First-principles data

[Stillinger-Weber (force field)] Cd3HgTe4 (P-43m): volume of the unit cell = 271.3 Å³, number of formula units Z = 1
[r2SCAN+SOC] SrPdCd4 (P-6m2): volume of the conventional unit cell (6 atoms) = 140.4 Å³, volume per atom = 23.40 Å³
[r²SCAN] TaNi2 (I4/mmm): cell volume = 77.40 Å³, number of atoms in the cell = 6, volume per atom = 12.90 Å³
[r²SCAN] La8IrPt2 (C2/m): cell volume V (Z = 2) = 726.2 Å³
[MACE-MPA-0+D3(BJ) (machine-learned potential)] AlBiO3 (R-3): unit-cell volume (hexagonal axes, Z = 6) = 418.3 Å³
[r²SCAN] Hf3FePd12 (P4/mmm): unit cell volume = 247.2 Å³, number of atoms in the cell = 16
[r2SCAN+rVV10] C12H10Cl2N2Zn (P-1): conventional cell volume (Z = 2) = 581.0 Å³, volume per atom = 10.76 Å³
[RPBE] PdNiAg2 (Pmmm): cell volume = 63.96 Å³, number of atoms in the cell = 4
[MACE-MPA-0 (machine-learned potential)] Hg3Ga3SbAs2Te3 (Cm): volume of the conventional unit cell (24 atoms) = 744.2 Å³, volume per atom = 31.01 Å³
[PBE+D3(BJ)] HfO2 (Pca21): cell volume V = 134.6 Å³, number of atoms in the cell = 12
[r2SCAN+rVV10] SiP6SeCl2 (P2_1/c): unit-cell volume = 1894 Å³, number of formula units Z = 8
[MS2] cubic VN: unit cell volume = 69.53 Å³, number of atoms in the cell = 8
[r2SCAN+rVV10] Li2Mn2OSe2 (I4/mmm): cell volume (14 atoms) = 225.7 Å³, volume per atom = 16.12 Å³
[PBEsol] ZrNbO4 (P2_1/m): unit cell volume = 128.6 Å³, number of atoms in the cell = 12
[r²SCAN] LuFe2 (P63/mmc): conventional cell volume = 189.2 Å³, number of formula units Z = 4
[PBEsol] Ag3Cu3Sn2 (Pm): volume of the unit cell (8 atoms) = 128.7 Å³